Simulation summary

film of MgO(100) [Fm3̄m] on ZnSe(110) [F4̄3m] / r2SCAN+rVV10 / work of separation per unit area 0.281 J m⁻² / minimum distance across the interface d_min 2.95 Å / dipole-induced potential shift at the interface -0.0435 eV
film of Th₃N₄(0001) [R3̄m] on B₄C(010) [Cm] / r2SCAN+rVV10 / work of separation per unit area 3.05 J m⁻² / minimum distance across the interface d_min 1.49 Å / dipole-induced potential shift at the interface -1.23 eV
In(101)/MoB(112) interface / r2SCAN+rVV10 / interface separation energy 2.06 J m⁻² / adhesion energy W_ad (capped at twice the metal's surface energy) 1.03 J m⁻² / Young's contact angle 0 deg / interfacial distance 2.05 Å
film of HfO₂(110) [Fm3̄m] on RhF₃(101̄4) [R3̄c] / r2SCAN+rVV10 / work of separation per unit area 3.31 J m⁻² / minimum distance across the interface d_min 2.00 Å / dipole-induced potential shift at the interface -2.71 eV